DFT results

We ran r²SCAN on Au2CoZr5 (Pbam, No. 55) and found that its cell volume V (Z = 2) is 325.4 Å³.
When Pt5Rh (C2/m, No. 12) is calculated with r²SCAN, the unit cell volume (12 atoms) is 180.4 Å³.